With r2SCAN+U, we obtain for Cs2WOF5 (I4mm) a total magnetic moment per atom of 0.1 μ_B/atom. Calculations on a substitutional Co impurity at the Cu site (site 2 of 2) in Cu2NiSnO4 (P2/m, monoclinic) (25% Co-doped) with PBEsol+U yield a total spin moment per cell of 6 Bohr magnetons and a largest atomic spin magnetic moment of 2.096 Bohr magnetons. Calculations on K2PuTiTe4 (P2/m, monoclinic) with HSE06 yield a calculated band gap E_g of 0.9 eV. Calculations on C4H6N8O4 (Fdd2, orthorhombic) with r2SCAN+rVV10 shifted to the HSE06 gap yield a zero-frequency electronic refractive index of 1.79, a clamped-ion dielectric permittivity ε(∞) of 3.20, an index of refraction at 589 nm of 1.84, a long-wavelength refractive-index anisotropy of 0.238, a birefringence at a wavelength of 589 nm of 0.270 and an Abbe number V_d of 23. In experiments on KFe(SO4)2·H2O (P21/m), the refractive index is 1.65 (krausite, at 589 nm, single listed value). With r2SCAN+U shifted to the HSE06 gap, we obtain for krausite (KFe(SO4)2·H2O) a zero-frequency electronic refractive index of 1.66, a clamped-ion dielectric permittivity ε(∞) of 2.77, an index of refraction at 589 nm of 1.70, a long-wavelength refractive-index anisotropy of 0.061, a birefringence at a wavelength of 589 nm of 0.079 and an Abbe number V_d of 22. Calculations on SrAl2Te4 (P4/nbm, tetragonal) (at T = 600 K) with r2SCAN+rVV10 yield a κ_L along a of 0.75 W m⁻¹ K⁻¹, a κ_L along b of 0.75 W m⁻¹ K⁻¹ and a lattice thermal conductivity along the c axis of 1.5 W m⁻¹ K⁻¹. With r2SCAN, we obtain for La3IrPt2Sn3 (P-62m) an unscreened Drude plasma frequency ħω_p of 2.77 eV, a minimum Drude plasma frequency over polarization directions of 2.38 eV, a lowest plasmon energy of 13.66 eV, an opaque-surface solar absorptance α_sol of 51 %, a daylight transmittance of a 10 nm film of 26 % and a hyperbolic spectral bandwidth Δ(ħω) of 0.00 eV. With r2SCAN, we obtain for La2Au3Zn4Al (P-4m2, tetragonal) a reflectance at a wavelength of 450 nm of 49 %, a reflectance at a wavelength of 550 nm of 55 %, a reflectance at a wavelength of 633 nm of 61 % and a reflectance at a wavelength of 650 nm of 62 %. With HSE12s+SOC, we obtain for Hf5Zn4Al (P4/mmm, tetragonal) (remark: doubtful) a DOS within ~0.2 eV of E_F of 0.327 states/eV per atom. Calculations on BaRuIrGe2 (I-4m2, tetragonal) with r2SCAN yield a critical temperature T_c (Coulomb pseudopotential μ* = 0.10) of 0.00 K and a critical temperature T_c (Coulomb pseudopotential μ* = 0.16) of 0.00 K. Calculations on BiO(IO3) (Pca2_1, orthorhombic) (r2SCAN+rVV10 optimized structure) with r2SCAN0 yield a calculated min. direct gap of 4.80 eV. With r2SCAN, we obtain for Sc3Ni8Cu (R3m, rhombohedral) a modulus of elasticity in shear of 72.1 GPa, a Young's modulus of 188 GPa, a ν of 0.31, a crystallographic density D_x of 7.20 g/cm^3, a bulk modulus of 162 GPa and an A_U of 0.17. Calculations on TmPdSn (Pnma, orthorhombic) with r2SCAN yield a mean atomic volume of 21 Å^3/atom. With r2SCAN+rVV10, we obtain for BaLaMnTe4 (P21/m) a C44 of 17.9 GPa, a C55 of 21.2 GPa, a C66 of 13.8 GPa, a C15 of -10.0 GPa, a C25 of -0.1 GPa and a C35 of 3.4 GPa. Calculations on Mo3Rh2Ni (P-6m2) with SevenNet-0 (machine-learned potential) yield a lowest optical-branch frequency at the BZ center (negative for an imaginary mode) of 42.73 1/cm. Calculations on the (100) surface of Ga8BiAs7 (F-43m) (ending in half a plane of Ga over BiAs3, 4 Ga and 4 As, from the bulk band edges) with HSE06 yield a CBM depth below vacuum of 3.7 eV. Calculations on a substitutional P impurity at the S site in ordered MgS0.25Te0.75 (Pmm2, orthorhombic) (substituted fraction x = 1/4) with r2SCAN yield an a-axis length of 4.463 Å, a unit cell dimension b of 9.004 Å, a lattice constant c of 6.123 Å, a ⟨d⟩ from the doped site to its 4 NNs of 2.587 Å and a per-atom volume change ΔV/V_0 of 0.487 %. With HSE06+SOC, we obtain for electrons in K2Cd(N3)4 (C2/m) a Seebeck coefficient at room temperature and a carrier concentration of 1e+18 cm⁻³ of -701 uV/K, a Seebeck coefficient at room temperature and a carrier concentration of 1e+19 cm⁻³ of -503 uV/K, a Seebeck coefficient at room temperature and a carrier concentration of 1e+20 cm⁻³ of -304 uV/K and a Seebeck coefficient at room temperature and a carrier concentration of 1e+21 cm⁻³ of -105 uV/K. With r2SCAN+U, we obtain for Y2NiAlO6 (P2_1/c, monoclinic) an yttrium electric field gradient (V_zz) of -6.03 ×10²¹ V/m², an EFG asymmetry parameter η at the Y site of 0.43, a nickel electric field gradient (V_zz) of -6.57 ×10²¹ V/m², an EFG asymmetry parameter η at the Ni site of 0.02, a Ni NQCC (absolute value) of 25.7 MHz and a Ni NQR frequency ν_NQR (highest line) of 12.9 MHz. With r2SCAN, we obtain for SrY2H8 (Immm) an average volume of strontium atoms by Bader partitioning of 16.7 Å^3, an average volume of yttrium atoms by Bader partitioning of 14.0 Å^3 and an average volume of hydrogen atoms by Bader partitioning of 8.6 Å^3. With r2SCAN, we obtain for La3PdO (Pnma) a mean atomic volume of 25 Å^3/atom. With r2SCAN+rVV10 with HSE06 band edges, we obtain for a substitutional O impurity at the Te site in rock-salt SrTe (at the allowed chemical potentials that minimize its formation energy) a formation energy (charge +2, Fermi level at VBM) of 2.13 eV and a formation energy (charge 0, Fermi level at VBM) of 1.79 eV. With r2SCAN with HSE06 band edges, we obtain for a H interstitial defect in AgZn2AlS4 (I-42m, tetragonal) (at the allowed chemical potentials that minimize its formation energy) a formation energy (charge +1, Fermi level at VBM) of 0.15 eV, a formation energy (charge 0, Fermi level at VBM) of 2.61 eV and a formation energy (charge -1, Fermi level at VBM) of 4.21 eV. With PET-MAD-S 1.6 (machine-learned potential), we obtain for MoPAs (Cmc2_1, orthorhombic) a lowest optical-branch frequency at the BZ center (negative for an imaginary mode) of 137.9 1/cm. Experimentally, CaMoO4 (I41/a) has a C33 of 126.5 GPa (single crystal), a C44 of 36.9 GPa (single crystal, 293 K) and a C66 of 45.8 GPa (powellite, single crystal, 298 K). Calculations on scheelite-type CaMoO4 with rev-vdW-DF2 yield a c33 of 126 GPa, a c44 of 35.0 GPa and a c66 of 43.3 GPa. With r2SCAN, we obtain for YAcCu2Ge2 (P-3m1) an ε″ (interband, 3 eV) of 9.4 and an ε″ (interband, 5 eV) of 9.8. Calculations on Sr3Mn2TcO9 (P-3m1, trigonal) with r2SCAN+U yield a minimum Mn–O interatomic distance of 1.92 Å, a minimum Tc–O interatomic distance of 1.92 Å and a minimum Sr–O interatomic distance of 2.70 Å. Calculations on Ru2ZnSn (P63/mmc) with r2SCAN+rVV10 yield a total magnetic moment per atom of 0.5 μ_B/atom. Calculations on InAl2As3 (Imm2, orthorhombic) (-3.6% (001) biaxial strain) with PET-MAD-S 1.6 (machine-learned potential) yield a lowest optical-branch frequency at the BZ center (negative for an imaginary mode) of 66.70 1/cm, a mean phonon thermal conductivity κ_ph at a temperature of 300 K of 26.43 W m⁻¹ K⁻¹ and an average lattice thermal conductivity of the isotopically pure crystal at room temperature of 26.48 W m⁻¹ K⁻¹. Calculations on Ag2Ga2Te3Se (C2, monoclinic) with GW (G0W0 from r2SCAN) yield a QP weight at the VBM of 0.76 and a Z factor at the conduction band edge of 0.78. Calculations on antiperovskite Mn3SnN with r2SCAN yield a calculated band gap E_g of 0.0 eV. With r2SCAN+SOC, we obtain for K2HfSi3O9 (P6_3/m, hexagonal) a spin-orbit-induced spin splitting in the valence band of 0.00 meV, a valence-band spin-splitting coefficient α of 0.00 eV Å, a conduction band spin-splitting energy of 0.00 meV and a linear spin-splitting coefficient of the conduction band of 0.00 eV Å.